DFT results

Within DFT-r2SCAN, KAg₅F₈ (space group P1) is found to have an electron effective mass of 11.00 m_0.

Within DFT-r2SCAN, PbMgZn2Se2Te2 (space group Cm) (remark: doubtful) is found to have an electron effective mass of 0.63 m_0.

Within r2SCAN+rVV10, Rb2NaInBr6 (space group I4/m) is found to have an electron effective mass of 0.49 m_0.

Within r2SCAN+rVV10, TlHgIrCl₆ (space group P312) is found to have an electron effective mass of 0.76 m_0.

Ca₄ZrN₄ (space group P1̄) was studied in DFT-r2SCAN, where its electron effective mass equals 0.47 m_0.

CaMnTeO₆ (space group P3̄1c) was studied in r2SCAN+U, where its electron effective mass equals 20.00 m_0.

Ca4UN4 (space group C2/m) was studied in DFT-r2SCAN, where its electron effective mass equals 2.60 m_0.

CsTlMoCl₆ (space group P312) was studied in r2SCAN+U+rVV10, where its electron effective mass equals 5.50 m_0.

CaCuO(AsO₄) (space group P2₁2₁2₁) was studied in DFT-r2SCAN, where its electron effective mass equals 6.60 m_0.

Within r2SCAN+rVV10, Ba₂Ca₂BiPO (space group I4mm) is found to have an electron effective mass of 0.23 m_0.

Li₂CdCrCl₆ (space group P1) was studied in r2SCAN+U, where its electron effective mass equals 6.50 m_0.

K₂TlUCl₈ (space group P2/m) was studied in r2SCAN+U, where its electron effective mass equals 17.00 m_0.

Na₂MnPd₂O₆ (space group C2/m) was studied in r2SCAN+U, where its electron effective mass equals 1.80 m_0.

Cs₄CaBr₆ (space group R3̄c) was studied in r2SCAN+rVV10, where its electron effective mass equals 0.41 m_0.

ScH₂I₃ (space group P6₃/mmc) was studied in r2SCAN+rVV10, where its electron effective mass equals 0.91 m_0.

Within r2SCAN+rVV10, Cs₂ThBr₈ (space group C2/m) is found to have an electron effective mass of 11.00 m_0.